| Crystal | Symmetry | Functional | ξ$_{0}$ (clean limit, r2SCAN + any SOC correction) [nm] | Electron–phonon coupling constant times mean square phonon energy (r2SCAN, including any spin–orbit correction) [meV²] | Logarithmic moment ω$_{log}$ of the Eliashberg spectral function at the r2SCAN level, after any spin-orbit correction [meV] |
|---|---|---|---|---|---|
| cubic Nb$_{11}$W$_{5}$ | Pm$\bar{3}$m, cubic | Eliashberg theory (on r2SCAN's linear response, with PBEsol's spin-orbit correction) | 107 | 244 | 14.1 |